| Compound | Symmetry | Case | Functional | Remark | top zone-centre optical mode [cm⁻¹] |
|---|---|---|---|---|---|
| WGe2 | I4/mmm | - | r2SCAN meta-GGA | without LO-TO splitting | 270 |
| BaInGa3 | I-4m2 | +3% biaxial strain in the (001) plane, other dimensions held | r2SCAN meta-GGA | without LO-TO splitting | 181 |